rhombohedral CaB2HfO6 (R-3c) by DD-PBE0 → computed minimum vertical band gap 8.472 eV
TbPO4(110)/Li2PdO2(011) by r2SCAN+rVV10 with HSE06 band edges (remark: 4f levels left out) → VBO (TbPO4 − Li2PdO2) -2.64 eV, CBO (TbPO4 − Li2PdO2) 2.02 eV
monoclinic Au3Mn2 (C2/m) by r2SCAN meta-GGA → mean atoms-in-molecules (AIM) basin volume for Mn 11.5 Å3, mean atoms-in-molecules (AIM) basin volume for Au 19.8 Å3
Mg4TeSe3 (R3m), interstitial Te, in the growth that favours it most by r2SCAN+rVV10 with HSE06 band edges (remark: further charges may be stable) → defect formation energy at mid-gap 2.16 eV
(1 0 1) tetragonal Al8Cr4Nd surface (I4/mmm), a half-occupied layer of Al termination above NdCr2Al2 by r2SCAN meta-GGA → electron work function 3.87 eV
rhombohedral Fe2AgTlCl8 (R-3) by r2SCAN+U+rVV10 → shortest Fe–Cl bond length 2.20 Å, shortest Ag–Cl bond length 2.70 Å, shortest Tl–Cl bond length 3.49 Å
PdSi on Si(110), with segregated Y by r2SCAN with HSE06 band edges (remark: this method failed its lab check) → n-type Schottky barrier 0.51 eV, p-type Schottky barrier 0.61 eV
Nb3Au deposited on 4H-SiC(0001) by r2SCAN meta-GGA → areal energy density of the interface 1.70 J/m2
monoclinic WGdN3 (P21/m) by r2SCAN meta-GGA → effective hole mass along a direction tilted 8° from the normal to the a–b plane 0.53 m0, b-axis hole effective mass 1.4 m0, effective hole mass along a direction 8° from the a axis 5.2 m0
monoclinic CoSrKCl5 (C2/c) by r2SCAN+U+rVV10 → effective density of states for holes at T = 300 K 5.9e+20 per cm³, E(VB) − E(VB−1) in the spin channel of the valence-band maximum 0.00 eV, separation of the valence-band edges of the two spin channels 0.23 eV
hexagonal molybdenum dinitride (MoN2) (P63/mmc) by r2SCAN meta-GGA → optical permittivity ε_opt 15.9, ionic dielectric constant ε_ion 0.04, refr. index 3.99, Δn 0.566, sub-bandgap reflectance 0.359, clamped-ion polarisability 5.63 Å³ per formula unit
Na2InPuF8 (Pmmm) by r2SCAN meta-GGA → effective density of states for holes at T = 300 K 1.9e+21 per cm³, E(VB) − E(VB−1) in the spin channel of the valence-band maximum 0.00 eV